DFT results

| crystal | symmetry | theory | result |
|---|---|---|---|
| Ac2O2(CN2) | P-3m1 | r2SCAN | magnitude of the O quadrupole coupling constant 0.228 MHz; maximum oxygen nuclear quadrupole resonance (NQR) frequency 0.068 MHz; electric field gradient Vzz at N 1.35 ×10²¹ V/m²; ηQ(N) 0.00; magnitude of the N quadrupole coupling constant 0.668 MHz; maximum nitrogen nuclear quadrupole resonance (NQR) frequency 0.501 MHz |
| VRuIrPt | Pmmm | r2SCAN | magnitude of the Ru quadrupole coupling constant 31.3 MHz; maximum ruthenium nuclear quadrupole resonance (NQR) frequency 8.96 MHz |
| Y5PdSb2 | Pnma | r2SCAN+rVV10 | magnitude of the Sb quadrupole coupling constant 74.5 MHz; maximum antimony nuclear quadrupole resonance (NQR) frequency 20.2 MHz |
| La2CuMnSe5 | Cmc2_1 | r2SCAN | magnitude of the Mn quadrupole coupling constant 16.0 MHz; maximum manganese nuclear quadrupole resonance (NQR) frequency 4.64 MHz |
| ZrGaAl6 | Cmmm | r2SCAN | magnitude of the Ga quadrupole coupling constant 27.9 MHz; maximum gallium nuclear quadrupole resonance (NQR) frequency 14.0 MHz |
| anhydrous cesium alum | P-3m1 | r2SCAN | magnitude of the Al quadrupole coupling constant 1.51 MHz; maximum aluminum nuclear quadrupole resonance (NQR) frequency 0.453 MHz; electric field gradient Vzz at S -3.75 ×10²¹ V/m²; ηQ(S) 0.00; magnitude of the S quadrupole coupling constant 6.29 MHz; maximum sulfur nuclear quadrupole resonance (NQR) frequency 3.14 MHz |
| CsGaTiO4 | Cm | r2SCAN | magnitude of the Ti quadrupole coupling constant 14.0 MHz; maximum titanium nuclear quadrupole resonance (NQR) frequency 2.97 MHz |
| SrLaCuGaO5 | Cm | r2SCAN+U | magnitude of the La quadrupole coupling constant 55.2 MHz; maximum lanthanum nuclear quadrupole resonance (NQR) frequency 11.7 MHz; electric field gradient Vzz at Cu -10.7 ×10²¹ V/m²; ηQ(Cu) 0.12; magnitude of the Cu quadrupole coupling constant 57.0 MHz; maximum copper nuclear quadrupole resonance (NQR) frequency 28.6 MHz |